Crystal; Space group; Functional; Result
PbNiCr2O8 (lead nickel chromium oxide); P-3m1, #164; r²SCAN+U; "Curie point T_c 9.7 K; mean-field critical temperature 20 K; T_CW 20 K; magnon bandwidth W 7.8 meV"
CrIrO4 (chromium iridium oxide); Cmmm, #65; DFT (r2SCAN); "Curie point T_c 270 K; mean-field critical temperature 356 K; T_CW 356 K; magnon bandwidth W 248 meV"
CoFeV4O12; P1; r²SCAN+U; "Curie point T_c 3.4 K; mean-field critical temperature 11 K; T_CW 9.8 K; magnon bandwidth W 3.8 meV; stiffness constant D in the magnon dispersion E = Dq² 1.6 meV Å²; exchange stiffness 0.02 pJ/m"
K3SrAc2O6 (potassium strontium actinium oxide); C2/m, #12; DFT (r2SCAN); "Curie point T_c 44 K; mean-field critical temperature 179 K; T_CW 179 K; magnon bandwidth W 679 meV"
LiAgMn2Cl6; R3; r²SCAN+U; "Curie point T_c 68 K; mean-field critical temperature 95 K; T_CW -102 K; magnon bandwidth W 10 meV"
LaAg6F12; R-3; DFT (r2SCAN); "Curie point T_c 38 K; mean-field critical temperature 199 K; T_CW 199 K; magnon bandwidth W 413 meV"
TlAgMnBr5; C2/c; DFT (r2SCAN); "Curie point T_c 203 K; mean-field critical temperature 289 K; T_CW 289 K; magnon bandwidth W 66 meV"
CaGe2NbO7; C2, #5; DFT (r2SCAN); "Curie point T_c 16 K; mean-field critical temperature 21 K; T_CW 21 K; magnon bandwidth W 17 meV; stiffness constant D in the magnon dispersion E = Dq² 54 meV Å²; exchange stiffness 0.15 pJ/m"
3R-AgNiO2; R-3m; DFT (r2SCAN); "Curie point T_c 282 K; mean-field critical temperature 340 K; T_CW 340 K; magnon bandwidth W 280 meV"
KCr(CO3)(PO4); P21; r²SCAN+U; "Curie point T_c 19 K; mean-field critical temperature 44 K; T_CW 44 K; magnon bandwidth W 21 meV; stiffness constant D in the magnon dispersion E = Dq² 14 meV Å²; exchange stiffness 0.08 pJ/m"
CaAg2IrF8; P2/m; DFT (r2SCAN); "Curie point T_c 84 K; mean-field critical temperature 163 K; T_CW 163 K; magnon bandwidth W 193 meV"
Hf-Co-Ir compound HfCoIr; Imma, #74; DFT (r2SCAN); "Curie point T_c 476 K; mean-field critical temperature 683 K; T_CW 683 K; magnon bandwidth W 362 meV"
FeCoGaAl; Pmmm; DFT (r2SCAN); "Curie point T_c 588 K; mean-field critical temperature 749 K; T_CW -814 K; magnon bandwidth W 580 meV"
CrPTe; P2_13, #198; DFT (r2SCAN); "Curie point T_c 530 K; mean-field critical temperature 686 K; T_CW 686 K; magnon bandwidth W 168 meV; stiffness constant D in the magnon dispersion E = Dq² 382 meV Å²; exchange stiffness 7.5 pJ/m"
CuZn2Cl6 (copper zinc chloride); C2/c, #15; r²SCAN+U+rVV10; "Curie point T_c 1.7 K; mean-field critical temperature 2.8 K; T_CW 2.8 K; magnon bandwidth W 2.5 meV"
SrMn(SeO4)2; R-3; r²SCAN+U; "Curie point T_c 1.7 K; mean-field critical temperature 2.6 K; T_CW 2.6 K; magnon bandwidth W 0.40 meV; stiffness constant D in the magnon dispersion E = Dq² 0.93 meV Å²; exchange stiffness 0.01 pJ/m"